Simulation summary

HfRhPdIn in F-43m; r2SCAN; states at the Fermi level per eV per atom of its element (Hf 5d) 0.62; states at the Fermi level per eV per atom of its element (Rh 4d) 0.67; states at the Fermi level per eV per atom of its element (Pd 4d) 0.31; states at the Fermi level per eV per atom of its element (In 5s) 0.039; states at the Fermi level per eV per atom of its element (In 5p) 0.45